DFT results

DFT-r2SCAN gives NiZrN2 in R-3m a calculated direct gap E_g^dir of 1.75 eV. DFT-r2SCAN predicts that the (001) Au3In surface in Pmmn (top layer AuIn, then 2 Au) has a half the trace of the surface stress tensor (tensile positive) of 2.4 N/m. DFT-r2SCAN gives Sc3Ni3Al in Cmcm a principal component of the electric field gradient at the aluminum site of 4.16 ×10²¹ V/m², an asymmetry parameter of the electric field gradient at Al of 0.46, a magnitude of the Al quadrupole coupling constant of 14.7 MHz and a highest ν_NQR(Al) of 4.26 MHz. r2SCAN+rVV10 predicts that a cubic LaMg(111)/trigonal PtSe2(0001) junction has a work of separation (WoS) of 3.38 J m-2, a closest atomic contact across the interface of 2.52 Å and a ΔΦ (film relative to the substrate) of -1.53 eV. DFT-PBEsol predicts that Na2Nb2Se3Te in P3m1 has a calculated direct gap E_g,dir of 0.950 eV. DFT-r2SCAN predicts that Cs2Ti5O11 in C2/m has a bulk/shear modulus ratio of 2.20, a longitudinal elastic wave velocity (v_l) of 4.57 km/s, a shear wave velocity of 2.43 km/s, an average elastic wave velocity v_m of 2.72 km/s, a T_Debye of 323 K and a κ_min of 0.84 W/(m K). DFT-r2SCAN gives WMoCr in P3m1 a magnetic moment of 0.08 Bohr magnetons per atom. TASK predicts that ordered EuS0.25Se0.5Te0.25 in Cmmm has an electronic DOS in a window of about ±0.2 eV centered on the Fermi energy of 1.184 states/eV per atom, a degree of spin polarisation around E_F of 100 % and a highest spin moment of any atom of 6.572 μB.